Computed values

Pt3Ni in Pmmn, no. 59 was studied in r²SCAN, where its net moment per formula unit equals 1.82 μB.
Within r²SCAN, Al3Ta3C in Fd-3m, no. 227 is found to have a net moment per formula unit of 0.00 μB.
Within r²SCAN, Sn3In3Cd2O12 in I212121, no. 24 is found to have a net moment per formula unit of 0.00 μB.
Within r²SCAN, GaFeMn in Pnma, no. 62 is found to have a net moment per formula unit of 5.74 μB.
Within r²SCAN, Cu2Lu in I4/mmm, no. 139 is found to have a net moment per formula unit of 0.00 μB.
CaFeO5As in C2/c, no. 15 was studied in HSE, where its net moment per formula unit equals 0.00 μB.
Fe12Gd2Si7 in P-6, no. 174 was studied in PBE+U (remark: another spin order may be lower), where its net moment per formula unit equals 3.1 μB.
Al5Ti3Li2 in Pmma, no. 51 was studied in r²SCAN, where its net moment per formula unit equals 0.00 μB.
Nb2SiO5 in P63/mmc, no. 194 was studied in r²SCAN, where its net moment per formula unit equals 0.00 μB.
Within r²SCAN+U, MnNiMg2O4 in Cc, no. 9 is found to have a net moment per formula unit of 0.00 μB.
Ga2MgSiN4 in Pmn21, no. 31 was studied in GGA-PBEsol, where its net moment per formula unit equals 0.00 μB.
CdFe6Ta in P4/mmm, no. 123 was studied in LAK (remark: another spin order may be lower), where its net moment per formula unit equals 13.07 μB.